Simulation summary

r2SCAN run on hexagonal LaAu2Ga3 (space group P6/mmm) finished: interband ε2 (0.5 eV) = 59, interband ε2 (0.75 eV) = 38, interband ε2 (1 eV) = 26, interband ε2 (1.25 eV) = 24, interband ε2 (1.5 eV) = 33, interband ε2 (2 eV) = 19
r2SCAN run on wurtzite-derived MnGeN2, at 600 K finished: lattice thermal conductivity = 18 W/(m K), isotopically pure lattice thermal conductivity = 19 W/(m K), lattice thermal conductivity in 100 nm grains = 9.1 W/(m K), lattice thermal diffusivity = 5.8 mm²/s, isochoric heat capacity = 3.18 MJ/(m³ K), heat capacity weighted anharmonic linewidth percent of frequency = 1.6
r2SCAN run on tetragonal Dy2Ti3Si4 (space group P41212) finished: absorption of a small sphere in water (400 to 700 nm) = 15 μm²/μm³, absorption of a small sphere in water (700 to 1350 nm) = 6.2 μm²/μm³
r2SCAN run on cubic HfAgAuIn (space group F-43m) finished: calculated band gap = 0.00 eV